With LDA, we obtain for CsCl-type HfCo a cell volume V of 29.10 Å³ and a number of atoms in the cell of 2.

Calculations on GdMgAg [P-62m] with r2SCAN yield a cell volume V of 215.6 Å³ and a number of atoms in the cell of 9.

With r2SCAN, we obtain for Ti2BiSb3 [Fmm2, #42] a cell volume V of 535.4 Å³ and a number of atoms in the cell of 24.

Calculations on perovskite-type rubidium niobate [Amm2, #38] with r2SCAN+rVV10 yield a cell volume V (Z = 2) of 135.4 Å³.

Calculations on L12 Ni3Fe [Pm-3m, #221] with PBEsol yield a cell volume V of 42.38 Å³, a number of atoms in the cell of 4 and a volume per atom of 10.60 Å³.

Calculations on Nb2AlCN2 [I4mm, #107] with SevenNet-l3i5 (machine-learned potential) yield a cell volume V (12 atoms) of 125.9 Å³ and a volume per atom of 10.49 Å³.

Calculations on magnesium polonide [F-43m, #216] with HSEsol yield a cell volume V of 289.2 Å³ and a number of atoms in the cell of 8.

Calculations on Ge3PbC4 [Pm, #6] with GFN1-xTB (tight binding) yield a cell volume V (Z = 1) of 121.1 Å³ and a volume per atom of 15.13 Å³.

Calculations on WMoO5 [Amm2] with LDA yield a cell volume V (14 atoms) of 179.5 Å³ and a volume per atom of 12.82 Å³.

Calculations on ScGaAl2N4 [Cm, #8] with SevenNet-l3i5 (machine-learned potential) yield a cell volume V of 190.2 Å³ and a number of atoms in the cell of 16.

Calculations on BaAg2SnSeS2Te [P1, #1] with PBEsol yield a cell volume V of 216.8 Å³ and a number of formula units Z of 1.

With HSE06, we obtain for Au7Ag2 [P-31m, #162] a cell volume V of 158.1 Å³ and a number of atoms in the cell of 9.